DFT results

Q: What does DFT-r2SCAN give for Y$_4$C$_7$ in P2$_1$/c?
A: The unit cell volume is 636.7 Å³, the number of formula units Z is 4 and the volume per atom is 14.47 Å³.

Q: What does DFT-r2SCAN give for Cm$_2$(CN$_2$)$_3$ in C2/m?
A: The cell volume (22 atoms) is 302.5 Å³.

Task: estimate the HSE06+D3 result for XeBr$_2$ in I4/mmm.
Answer: conventional cell volume 324.4 Å³ and number of formula units Z 2

Task: estimate the DFT-r2SCAN result for CsSnAs in P63mc.
Answer: volume of the unit cell 217.0 Å³ and number of atoms in the cell 6

Q: What does PET-OMAD-S (machine-learned potential) give for Ta$_2$WMo$_2$ in Fmmm?
A: The unit cell volume (Z = 4) is 325.4 Å³ and the volume per atom is 16.27 Å³.

Q: What does DFT-PBEsol give for IrIn$_2$ in I4/mcm?
A: The unit-cell volume is 235.7 Å³ and the number of atoms in the cell is 12.

Q: What does MACE-MPA-0 (machine-learned potential) give for Rh3Si2 in P-3m1?
A: The unit cell volume (Z = 1) is 70.54 Å³.

Task: estimate the r2SCAN+rVV10 result for monoclinic InTiPSe₅ in C2/m.
Answer: volume of the conventional unit cell (32 atoms) 861.8 Å³ and volume per atom 26.93 Å³